CsRbPtH2 (R3m)
functional: r2SCAN + SOC
spin-orbit-induced spin splitting in the valence band: 130 meV
conduction-band spin splitting: 16 meV

YAu2Al (Fm-3m), on the lattice of YAu2In
functional: r2SCAN meta-GGA
lowest optical phonon frequency at Γ (imaginary shown as negative): 50.42 cm⁻¹

AgMg2InSe4 (I-42m)
functional: r2SCAN+rVV10
average self-force constant of Ag: 49 N/m
average self-force constant of Mg: 97 N/m
average self-force constant of In: 147 N/m
average self-force constant of Se: 119 N/m

Zr3Hf2AlC2 (P3m1)
functional: r2SCAN meta-GGA
ΔHf: -0.7 eV per atom